Computed values

BiSO (#139) by DFT-r2SCAN -> cell volume V (Z = 4) 226.9 Å³
intermetallic NiAu (#129) by DFT-r2SCAN -> unit cell volume (Z = 2) 56.40 Å³, volume per atom 14.10 Å³
VMoO5 (vanadyl molybdate) (#129) by r2SCAN+U -> unit cell volume 193.5 Å³, number of atoms in the cell 14
CdCuTeF (#129) by DFT-r2SCAN -> volume of the unit cell (Z = 2) 145.4 Å³
Na2CdGe2Se6 (#9) by r2SCAN+D4 -> cell volume 1209 Å³, number of formula units Z 4, volume per atom 27.48 Å³
PbCdSTe (#119) by DFT-PBEsol -> unit cell volume 427.5 Å³, number of atoms in the cell 16
scandium indium nitride (Sc2InN3) (#12) by PET-OMAD-S (machine-learned potential) -> unit cell volume (Z = 4) 278.9 Å³, volume per atom 11.62 Å³
Ru2AgSn4 (R-3m) by OFR2 -> unit cell volume (hexagonal axes, Z = 3) 438.1 Å³, volume per atom 20.86 Å³
LiCaSbSiO6 (#86) by DFT-r2SCAN -> conventional cell volume (40 atoms) 390.8 Å³, volume per atom 9.770 Å³
BaCu2GeSe4 (#152) by r2SCAN+rVV10 -> volume of the conventional unit cell (Z = 3) 589.9 Å³, volume per atom 24.58 Å³
intermetallic Mg6NbV2Pb3 (#12) by MACE-MPA-0 (machine-learned potential) -> cell volume V 507.7 Å³, number of atoms in the cell 24
titanium tin oxide (TiSn2O6) (#136) by DFT-PBE -> unit cell volume (18 atoms) 214.9 Å³
Hf7ZrSi2C4 (Cm) by PET-MAD-S 1.6 (machine-learned potential) -> unit cell volume 430.1 Å³, number of formula units Z 2
Hf4CuC2S (#187) by DFT-r2SCAN -> cell volume V 121.2 Å³, number of formula units Z 1
AgSe2O5 (#15) by rev-vdW-DF2 -> volume of the conventional unit cell 484.2 Å³, number of atoms in the cell 32
In2AlGaAs3Sb (#25) by PET-MAD-S 1.6 (machine-learned potential) -> volume of the unit cell 215.9 Å³, number of formula units Z 1, volume per atom 26.99 Å³
CsMg4SbAs2 (#123) by DFT-PBEsol -> unit cell volume 225.8 Å³, number of atoms in the cell 8
AgAlGeO4 (#82) by DFT-r2SCAN -> conventional cell volume 200.3 Å³, number of atoms in the cell 14, volume per atom 14.31 Å³
GaB3N3As (#160) by BEEF-vdW -> unit-cell volume (hexagonal axes) 225.8 Å³, number of formula units Z 3, volume per atom 9.407 Å³
MnCo2Pb (Fm-3m) by MACE-MPA-0 (machine-learned potential) -> conventional cell volume (Z = 4) 231.9 Å³
cesium rhenium phosphide (CsRe2P2) (#139) by DFT-r2SCAN -> conventional cell volume 226.0 Å³, number of formula units Z 2
intermetallic ZrTl6 (#225) by DFT-PBEsol -> cell volume 761.0 Å³, number of formula units Z 4, volume per atom 27.18 Å³
LiAsTeS (#1) by r2SCAN+D4 -> volume of the unit cell 284.5 Å³, number of formula units Z 3
calcium zirconium cobalt silicide (CaZrCo4Si4) (#12) by PET-OMat-S (machine-learned potential) -> volume of the unit cell 283.9 Å³, number of atoms in the cell 20, volume per atom 14.20 Å³